Calculations on triclinic V3CrO6 (P1, triclinic) with r²SCAN+U yield a unit cell volume of 100.3 Å³ and a number of atoms in the cell of 10.
Calculations on orthorhombic VWTi2Si4 (Pmmm, orthorhombic) with revTPSS yield a volume of the unit cell (Z = 1) of 110.3 Å³.
With DFT (PBEsol), we obtain for tetragonal SiGe5N8 (I-4, tetragonal) a unit-cell volume of 311.6 Å³ and a number of formula units Z of 2.
With DFT (r2SCAN), we obtain for tetragonal NaCoBa2N (P4/mmm, tetragonal) a unit cell volume (5 atoms) of 125.9 Å³.
Calculations on tetragonal PbTiO3 (P4mm) with PBE+U yield a unit cell volume (Z = 1) of 70.30 Å³ and a volume per atom of 14.06 Å³.
With DFT (r2SCAN), we obtain for monoclinic Sr3Ba3AsP2Br3 (Cm, monoclinic) a cell volume of 844.0 Å³, a number of atoms in the cell of 24 and a volume per atom of 35.17 Å³.
With DFT (PBEsol), we obtain for orthorhombic ZnCuTiGe (Pmmm, orthorhombic) a cell volume of 55.34 Å³ and a number of formula units Z of 1.
With B3LYP, we obtain for σ-AlTa2 (P42/mnm, tetragonal) a cell volume V of 521.7 Å³, a number of formula units Z of 10 and a volume per atom of 17.39 Å³.
Calculations on orthorhombic Mg2SnO4 (magnesium orthostannate) (Pbam, orthorhombic) with SevenNet-0 (machine-learned potential) yield a conventional cell volume of 161.3 Å³ and a number of formula units Z of 2.
Calculations on Mg5Ag4Cu (P4/mmm) with DFT (r2SCAN) yield a conventional cell volume of 174.4 Å³ and a number of atoms in the cell of 10.
Calculations on orthorhombic MnCa2O3 (Immm, orthorhombic) with hybrid DFT (HSE06) yield a cell volume of 153.5 Å³, a number of atoms in the cell of 12 and a volume per atom of 12.79 Å³.
With DFT (r2SCAN), we obtain for hexagonal AgCNS (P63mc, hexagonal) a volume of the conventional unit cell of 180.4 Å³ and a number of atoms in the cell of 8.
Calculations on hexagonal Y27LiB53 (P-6m2, hexagonal) with DFT (r2SCAN) yield a cell volume of 993.9 Å³ and a number of formula units Z of 1.
With DFT (r2SCAN), we obtain for orthorhombic W14VTa (Cmmm, orthorhombic) a cell volume of 507.2 Å³, a number of formula units Z of 2 and a volume per atom of 15.85 Å³.
Calculations on tetragonal Gd3S2F4 (I4/mmm, tetragonal) with hybrid DFT (HSE06) yield a unit cell volume of 299.7 Å³, a number of atoms in the cell of 18 and a volume per atom of 16.65 Å³.
Calculations on CdTe (cadmium(II) telluride) with DFT (PBE) yield a volume of the conventional unit cell (Z = 4) of 291.4 Å³.